Simulation summary

Q: What does PET-OMat-S (machine-learned potential) give for cubic silver tantalate?
A: The volume of the conventional unit cell is 63.87 Å³ and the number of formula units Z is 1.

Q: What does PET-OMat-S (machine-learned potential) give for niobium tungsten ruthenium oxide (Nb2WRuO8) (space group Cmmm)?
A: The cell volume V is 285.4 Å³, the number of atoms in the cell is 24 and the volume per atom is 11.89 Å³.

Q: What does LDA give for K2VCS (space group P-6m2)?
A: The conventional cell volume (5 atoms) is 105.3 Å³.

Q: What does r2SCAN+rVV10 give for CeCoPN (space group P4/nmm)?
A: The conventional cell volume is 109.0 Å³ and the number of atoms in the cell is 8.